Computed values

NiSnCl6 in P-31c, trigonal / r2SCAN+U+rVV10 / field gradient Vzz (Ni): 0.193 ×10²¹ V/m² / field gradient's asymmetry (Ni): 0.00 / quadrupole coupling size (Ni): 0.756 MHz / highest NQR line (Ni): 0.378 MHz / field gradient Vzz (Sn): 1.12 ×10²¹ V/m² / field gradient's asymmetry (Sn): 0.00
Tl2HfBr5Cl in I4mm / r2SCAN+rVV10 / field gradient Vzz (Cl): 3.81 ×10²¹ V/m² / field gradient's asymmetry (Cl): 0.00 / quadrupole coupling size (Cl): 7.52 MHz / highest NQR line (Cl): 3.76 MHz
C8H9NO9Zn in P-1, triclinic / r2SCAN+rVV10 / field gradient Vzz (N): -2.59 ×10²¹ V/m² / field gradient's asymmetry (N): 0.17 / quadrupole coupling size (N): 1.28 MHz / highest NQR line (N): 1.01 MHz / field gradient Vzz (Zn): 1.77 ×10²¹ V/m² / field gradient's asymmetry (Zn): 0.55
Mg3CrH7 in Cmcm, orthorhombic / r²SCAN / field gradient Vzz (Cr): 3.71 ×10²¹ V/m² / field gradient's asymmetry (Cr): 0.33 / quadrupole coupling size (Cr): 13.4 MHz / highest NQR line (Cr): 6.85 MHz
UNbB4 in P6/mmm / r²SCAN / field gradient Vzz (Nb): 1.18 ×10²¹ V/m² / field gradient's asymmetry (Nb): 0.00 / quadrupole coupling size (Nb): 9.11 MHz / highest NQR line (Nb): 1.52 MHz / field gradient Vzz (B): 0.14 ×10²¹ V/m² / field gradient's asymmetry (B): 0.00
Ag7SeS2F2 in Imm2, orthorhombic / r²SCAN / field gradient Vzz (F): -1.39 ×10²¹ V/m² / field gradient's asymmetry (F): 0.29
CeAgH2Br8 in P-1 / r2SCAN+rVV10 / field gradient Vzz (Ag): -9.00 ×10²¹ V/m² / field gradient's asymmetry (Ag): 0.17 / field gradient Vzz (H): 1.65 ×10²¹ V/m² / field gradient's asymmetry (H): 0.03 / quadrupole coupling size (H): 0.114 MHz / highest NQR line (H): 0.086 MHz
NiInGaF6 in P312, trigonal / r2SCAN+U / field gradient Vzz (Ni): 0.64 ×10²¹ V/m² / field gradient's asymmetry (Ni): 0.00 / quadrupole coupling size (Ni): 2.49 MHz / highest NQR line (Ni): 1.25 MHz / field gradient Vzz (In): -3.04 ×10²¹ V/m² / field gradient's asymmetry (In): 0.00
LiCd2AlTe4 in I-4 / r2SCAN+rVV10 / field gradient Vzz (Li): -0.025 ×10²¹ V/m² / field gradient's asymmetry (Li): 0.00 / quadrupole coupling size (Li): 0.025 MHz / highest NQR line (Li): 0.012 MHz / field gradient Vzz (Al): -0.128 ×10²¹ V/m² / field gradient's asymmetry (Al): 0.00
Pt3Si in P2_1/m, monoclinic / r²SCAN / field gradient Vzz (Si): 2.77 ×10²¹ V/m² / field gradient's asymmetry (Si): 0.74
FePdAgAu in P4mm, tetragonal / r²SCAN / field gradient Vzz (Ag): -0.75 ×10²¹ V/m² / field gradient's asymmetry (Ag): 0.00
NaLaTiO4 in P4/nmm / r²SCAN / field gradient Vzz (Na): -0.54 ×10²¹ V/m² / field gradient's asymmetry (Na): 0.00 / quadrupole coupling size (Na): 1.37 MHz / highest NQR line (Na): 0.683 MHz / field gradient Vzz (La): -14.2 ×10²¹ V/m² / field gradient's asymmetry (La): 0.00
ScCu6Ga4 in P-6m2, hexagonal / r²SCAN / field gradient Vzz (Sc): -1.19 ×10²¹ V/m² / field gradient's asymmetry (Sc): 0.00 / quadrupole coupling size (Sc): 6.31 MHz / highest NQR line (Sc): 1.35 MHz
LaPd2PtGe in I4mm, tetragonal / r²SCAN / field gradient Vzz (La): 3.54 ×10²¹ V/m² / field gradient's asymmetry (La): 0.00 / quadrupole coupling size (La): 17.6 MHz / highest NQR line (La): 3.77 MHz / field gradient Vzz (Pd): -3.48 ×10²¹ V/m²
Nd3TaO7 in C2221 / r²SCAN / field gradient Vzz (Ta): 25.9 ×10²¹ V/m² / field gradient's asymmetry (Ta): 0.19 / quadrupole coupling size (Ta): 1987 MHz / highest NQR line (Ta): 424 MHz
tavorite-type LiCr(PO4)F / r2SCAN+U / field gradient Vzz (Li): 0.116 ×10²¹ V/m² / field gradient's asymmetry (Li): 0.84 / quadrupole coupling size (Li): 0.112 MHz / highest NQR line (Li): 0.062 MHz / field gradient Vzz (P): -1.38 ×10²¹ V/m² / field gradient's asymmetry (P): 0.44
Sc3RhGaAl2Si2 in Amm2, orthorhombic / r²SCAN / field gradient Vzz (Rh): 2.69 ×10²¹ V/m² / field gradient's asymmetry (Rh): 0.99 / field gradient Vzz (Ga): -6.82 ×10²¹ V/m² / field gradient's asymmetry (Ga): 0.51 / quadrupole coupling size (Ga): 28.2 MHz / highest NQR line (Ga): 14.7 MHz
ZrRu6P4 in P-6m2, hexagonal / r²SCAN / field gradient Vzz (Zr): -3.16 ×10²¹ V/m² / field gradient's asymmetry (Zr): 0.00 / quadrupole coupling size (Zr): 13.4 MHz / highest NQR line (Zr): 4.03 MHz
Cr2ZrO8 in P-3m1, trigonal / r2SCAN+rVV10 / field gradient Vzz (Cr): -0.71 ×10²¹ V/m² / field gradient's asymmetry (Cr): 0.00 / quadrupole coupling size (Cr): 2.58 MHz / highest NQR line (Cr): 1.29 MHz / field gradient Vzz (Zr): 2.50 ×10²¹ V/m² / field gradient's asymmetry (Zr): 0.00
CaCoBN in P4/nmm, tetragonal / r²SCAN / field gradient Vzz (Ca): 2.19 ×10²¹ V/m² / field gradient's asymmetry (Ca): 0.00 / quadrupole coupling size (Ca): 2.16 MHz / highest NQR line (Ca): 0.462 MHz / field gradient Vzz (Co): -3.55 ×10²¹ V/m² / field gradient's asymmetry (Co): 0.00
PuOF in P4/nmm, tetragonal / r2SCAN+U / field gradient Vzz (O): 0.93 ×10²¹ V/m² / field gradient's asymmetry (O): 0.28 / quadrupole coupling size (O): 0.578 MHz / highest NQR line (O): 0.171 MHz / field gradient Vzz (F): -0.50 ×10²¹ V/m² / field gradient's asymmetry (F): 0.20
Ca2Pd5Au2In in P4/mbm, tetragonal / r²SCAN / field gradient Vzz (Ca): -2.22 ×10²¹ V/m² / field gradient's asymmetry (Ca): 0.12 / quadrupole coupling size (Ca): 2.19 MHz / highest NQR line (Ca): 0.468 MHz / field gradient Vzz (In): -11.5 ×10²¹ V/m² / field gradient's asymmetry (In): 0.00
ordered Ba0.4Sr0.4Ca0.2TiO3 in Pm, monoclinic / r²SCAN / field gradient Vzz (Ca): 0.45 ×10²¹ V/m² / field gradient's asymmetry (Ca): 0.69 / quadrupole coupling size (Ca): 0.442 MHz / highest NQR line (Ca): 0.090 MHz
NbW2 in I4/mmm / r²SCAN / field gradient Vzz (Nb): 0.92 ×10²¹ V/m² / field gradient's asymmetry (Nb): 0.00 / quadrupole coupling size (Nb): 7.09 MHz / highest NQR line (Nb): 1.18 MHz / field gradient Vzz (W): -0.47 ×10²¹ V/m² / field gradient's asymmetry (W): 0.00